First-principles data

compound; symmetry; theory; remark; result
Fe₅Ni₃; Cmmm; DFT (r2SCAN); -; "unit-cell volume (16 atoms) 183.0 Å³; volume per atom 11.44 Å³"
W₂Co₃Cu₃; R32; DFT (r2SCAN); -; "unit-cell volume (hexagonal axes) 289.8 Å³; number of formula units Z 3; volume per atom 12.08 Å³"
wolframite-type magnesium molybdate; -; vdW-DF3-opt2; -; "unit-cell volume 131.6 Å³; number of atoms in the cell 12"
t-hafnium dioxide; -; vdW-DF-cx; -; unit-cell volume (Z = 2) 66.21 Å³
Ti6SiC2N2; C2/m; DFT (r2SCAN); -; "unit-cell volume 262.3 Å³; number of atoms in the cell 22"
Cu₂SiO₄; I4₁/amd; DFT-PBEsol; -; unit-cell volume (28 atoms) 295.3 Å³
Hf₂H₄Se₃S; Cm; SevenNet-0+D3(BJ) (machine-learned potential); doubtful: it relaxed to a cell whose proportions differ from the given one's by over 8%; "unit-cell volume 345.5 Å³; number of formula units Z 2"
SrZrSb2; R-3m; DFT (r2SCAN); -; "unit-cell volume (hexagonal axes, Z = 3) 365.6 Å³; volume per atom 30.47 Å³"
K₂HfZrO₆; Cm; hybrid DFT (HSE06); -; unit-cell volume (20 atoms) 287.1 Å³
Hf2Al; P63/mmc; hybrid DFT (HSE06); -; unit-cell volume (6 atoms) 119.7 Å³
Cu₃CdFe₄O₁₂; Im3̄; r2SCAN+U; -; "unit-cell volume 396.0 Å³; number of atoms in the cell 40; volume per atom 9.900 Å³"
SrNiF₆; R3̄m; hybrid DFT (HSE06); -; "unit-cell volume (hexagonal axes, Z = 3) 297.4 Å³; volume per atom 12.39 Å³"
silicon(IV) sulfide; Fdd2; GAM; -; unit-cell volume (Z = 24) 1863 Å³
InAlSb2; P3m1; DFT (r2SCAN); -; "unit-cell volume 386.9 Å³; number of atoms in the cell 12"
Al₄SiO₈; C2/m; DFT (r2SCAN); -; "unit-cell volume 247.0 Å³; number of formula units Z 2"
Au₂AsPS₈; C2; DFT (LDA); -; "unit-cell volume (24 atoms) 518.1 Å³; volume per atom 21.59 Å³"
Sc2CoSiGe; C2/m; hybrid DFT (HSE06); -; "unit-cell volume 324.9 Å³; number of atoms in the cell 20"
Hg₄MgSeTe₄; I4̄; DFT (LDA); -; unit-cell volume (20 atoms) 650.4 Å³
La2NiPd; P4/mmm; mBEEF; -; "unit-cell volume 91.93 Å³; number of formula units Z 1"
monoclinic dicopper tin trisulfide; -; DFT-PBEsol; -; "unit-cell volume 469.4 Å³; number of formula units Z 4"
Hf₃ZrN; Cm; DFT (LDA); -; unit-cell volume (Z = 4) 355.4 Å³
CsNa₂Be₆(BO₃)₅; C2; DFT (r2SCAN); -; unit-cell volume (58 atoms) 647.3 Å³
C₁₀H₈N₂O₂Te; P1̄; HSE06+D3(BJ); -; unit-cell volume (46 atoms) 489.2 Å³
KCa₂InCl₆; R3; DFT (LDA); -; unit-cell volume (hexagonal axes, 30 atoms) 813.3 Å³
Ca₂CuSn₂; C2/m; DFT (r2SCAN); -; "unit-cell volume 506.2 Å³; number of formula units Z 4; volume per atom 25.31 Å³"
AgC₄NH₃I; P1̄; r2SCAN+rVV10; -; "unit-cell volume 281.8 Å³; number of atoms in the cell 20"
HfTi₂N₂; Immm; DFT (LDA); -; "unit-cell volume 118.2 Å³; number of formula units Z 2; volume per atom 11.82 Å³"
MnFe₃; P6₃/mmc; DFT-PBEsol; doubtful; unit-cell volume (8 atoms) 80.01 Å³
Gd6Cu2Al; Immm; DFT (r2SCAN); -; unit-cell volume (Z = 4) 954.7 Å³
Ta₂MoAlN₂; P4/nmm; DFT-PBEsol; -; unit-cell volume (12 atoms) 144.9 Å³
beryllium telluride; F4̄3m; DFT (r2SCAN); -; "unit-cell volume 181.1 Å³; number of formula units Z 4"
CrFeRhGe; F4̄3m; WC; -; "unit-cell volume (Z = 4) 200.5 Å³; volume per atom 12.53 Å³"